DFT results

Cs3Y2PuTe6 (C2/m) by r²SCAN+rVV10 -> average electron effective mass 13.00 m0
Tc5Co6Al (Cmmm) by r2SCAN meta-GGA -> cell volume per atom 13 Å3/atom
AsBa4ITe2 (I4/mmm), on the lattice of Ba4SbTe2I by r2SCAN meta-GGA -> average electron effective mass 0.38 m0
ScCo2B2 (I4/mmm) by r2SCAN meta-GGA (remark: metallic, and in good metals electrons carry most of the heat) -> B/G 1.33, v_l 7.81 km/s, shear-wave speed c_s 4.79 km/s, Debye velocity 5.29 km/s, θ_Debye 729 K, glass limit of κ_lat 2.1 W/m-K
Hf2Rh5Sc (Pbam) by r2SCAN meta-GGA -> E_form -0.9 eV atom⁻¹
B3Rh4Zn (Pmmm) by r2SCAN meta-GGA -> mean Bader effective charge Q_B of Rh -0.25 e, mean Bader effective charge Q_B of Zn 0.46 e, mean Bader effective charge Q_B of B 0.17 e
Al5Co2Cu (Pm) by DFT (PBEsol) -> DOS within ~0.2 eV of E_F 0.374 states/eV per atom, arithmetic mean of the Voigt and Reuss shear moduli 69.05 GPa, E_VRH 177.2 GPa, Poisson's ratio ν_H in the Hill approximation 0.283, polycrystalline longitudinal sound velocity 6.707 km/s, transverse sound velocity v_t of the polycrystalline aggregate 3.689 km/s
BaN8OSi6 (Imm2), Al_Si center, site 4d at 0 0.34 0.46 by r²SCAN with HSE06 band edges (remark: further charges may be stable) -> zero-phonon transition energy for electron capture by the q = 0 defect 4.73 eV, relaxation energy E_rel (electron capture, initial charge 0) 0.88 eV, average vibrational quantum for electron capture by a centre of charge 0 77 meV, lower bound on the HR factor for electron capture at charge 0 11.4, classical barrier for electron capture by multiphonon emission at a center of charge 0 4.20 eV, luminescence band maximum for radiative capture of an electron by the defect with charge 0 3.85 eV